compound	method	remark	result
amorphous Nb71Te29 oxide	r2SCAN+rVV10	a learned potential made the glass; this method failed its lab check; its conductivities tend to be low	Allen-Feldman thermal conductivity (100 K) 0.345 W/(m K); Allen-Feldman thermal conductivity (150 K) 0.467 W/(m K); Allen-Feldman thermal conductivity (200 K) 0.552 W/(m K); Allen-Feldman thermal conductivity (250 K) 0.613 W/(m K); Allen-Feldman thermal conductivity (400 K) 0.717 W/(m K); Allen-Feldman thermal conductivity (500 K) 0.751 W/(m K)
melt-quenched amorphous Ge₁₁Sb₁₀Te₇₉	r2SCAN+rVV10	a learned potential made the glass; this method failed its lab check; its conductivities tend to be low	Allen-Feldman thermal conductivity (100 K) 0.131 W/(m K); Allen-Feldman thermal conductivity (150 K) 0.135 W/(m K); Allen-Feldman thermal conductivity (200 K) 0.137 W/(m K); Allen-Feldman thermal conductivity (250 K) 0.137 W/(m K); Allen-Feldman thermal conductivity (400 K) 0.138 W/(m K); Allen-Feldman thermal conductivity (500 K) 0.138 W/(m K)
amorphous Ge31S36Te33	r2SCAN+rVV10	a learned potential made the glass; this method failed its lab check; its conductivities tend to be low	Allen-Feldman thermal conductivity (600 K) 0.147 W/(m K)
melt-quenched amorphous 85.2La₂O₃-14.8HfO₂ (mol%)	r2SCAN+rVV10	a learned potential made the glass; this method failed its lab check; its conductivities tend to be low	Allen-Feldman thermal conductivity (600 K) 0.803 W/(m K)
melt-quenched amorphous 74.2SiO₂–12.4Al₂O₃–13.5CaO (mol%)	r2SCAN+rVV10	a learned potential made the glass; the cells have voids; this method failed its lab check; its conductivities tend to be low	Allen-Feldman thermal conductivity (600 K) 1.08 W/(m K)
melt-quenched amorphous 84TiO₂-16TeO₂ (mol%)	r2SCAN+rVV10	a learned potential made the glass; this method failed its lab check; its conductivities tend to be low	Allen-Feldman thermal conductivity (600 K) 1.22 W/(m K)
melt-quenched amorphous Sb₄₀Se₅₅S₅	r2SCAN+rVV10	a learned potential made the glass; this method failed its lab check; its conductivities tend to be low	Allen-Feldman thermal conductivity (600 K) 0.189 W/(m K)
amorphous Hf36Ta33Si31 oxide	r2SCAN+rVV10	a learned potential made the glass; this method failed its lab check; its conductivities tend to be low	Allen-Feldman thermal conductivity (600 K) 0.740 W/(m K)
melt-quenched amorphous 46.2Ta₂O₅–24.8Al₂O₃–29.1TiO₂ (mol%)	r2SCAN+rVV10	a learned potential made the glass; this method failed its lab check; its conductivities tend to be low	Allen-Feldman thermal conductivity (600 K) 0.930 W/(m K)
melt-quenched amorphous 78.6La₂O₃-21.4TiO₂ (mol%)	r2SCAN+rVV10	a learned potential made the glass; this method failed its lab check; its conductivities tend to be low	Allen-Feldman thermal conductivity (100 K) 0.448 W/(m K); Allen-Feldman thermal conductivity (150 K) 0.582 W/(m K); Allen-Feldman thermal conductivity (200 K) 0.666 W/(m K); Allen-Feldman thermal conductivity (250 K) 0.720 W/(m K); Allen-Feldman thermal conductivity (400 K) 0.796 W/(m K); Allen-Feldman thermal conductivity (500 K) 0.817 W/(m K)
melt-quenched amorphous 71.7ZrO₂–19.6SrO–8.7Al₂O₃ (mol%)	r2SCAN+rVV10	a learned potential made the glass; this method failed its lab check; its conductivities tend to be low	Allen-Feldman thermal conductivity (600 K) 1.05 W/(m K)
melt-quenched amorphous 68Nb₂O₅–32La₂O₃ (mol%)	r2SCAN+rVV10	a learned potential made the glass; this method failed its lab check; its conductivities tend to be low	Allen-Feldman thermal conductivity (100 K) 0.368 W/(m K); Allen-Feldman thermal conductivity (150 K) 0.490 W/(m K); Allen-Feldman thermal conductivity (200 K) 0.576 W/(m K); Allen-Feldman thermal conductivity (250 K) 0.639 W/(m K); Allen-Feldman thermal conductivity (400 K) 0.744 W/(m K); Allen-Feldman thermal conductivity (500 K) 0.778 W/(m K)
melt-quenched amorphous Si₇₆H₂₄ (2.129 g/cm3)	r2SCAN+rVV10	a learned potential made the glass; this method failed its lab check; its conductivities tend to be low	Allen-Feldman thermal conductivity (100 K) 0.364 W/(m K); Allen-Feldman thermal conductivity (150 K) 0.466 W/(m K); Allen-Feldman thermal conductivity (200 K) 0.526 W/(m K); Allen-Feldman thermal conductivity (250 K) 0.562 W/(m K); Allen-Feldman thermal conductivity (400 K) 0.612 W/(m K); Allen-Feldman thermal conductivity (500 K) 0.625 W/(m K)
melt-quenched amorphous 70.5SiO₂–10.4CaO–13.2Na₂O–5.9MgO (mol%)	r2SCAN+rVV10	a learned potential made the glass; this method failed its lab check; its conductivities tend to be low	Allen-Feldman thermal conductivity (100 K) 0.443 W/(m K); Allen-Feldman thermal conductivity (150 K) 0.595 W/(m K); Allen-Feldman thermal conductivity (200 K) 0.696 W/(m K); Allen-Feldman thermal conductivity (250 K) 0.766 W/(m K); Allen-Feldman thermal conductivity (400 K) 0.889 W/(m K); Allen-Feldman thermal conductivity (500 K) 0.934 W/(m K)
melt-quenched amorphous P₁₂Ge₁₁As₉Se₆₈	r2SCAN+rVV10	a learned potential made the glass; this method failed its lab check; its conductivities tend to be low	Allen-Feldman thermal conductivity (100 K) 0.133 W/(m K); Allen-Feldman thermal conductivity (150 K) 0.141 W/(m K); Allen-Feldman thermal conductivity (200 K) 0.144 W/(m K); Allen-Feldman thermal conductivity (250 K) 0.146 W/(m K); Allen-Feldman thermal conductivity (400 K) 0.148 W/(m K); Allen-Feldman thermal conductivity (500 K) 0.148 W/(m K)
melt-quenched amorphous Si₅₈H₄₂ (1.881 g/cm3)	r2SCAN+rVV10	a learned potential made the glass; this method failed its lab check; its conductivities tend to be low	Allen-Feldman thermal conductivity (600 K) 0.521 W/(m K)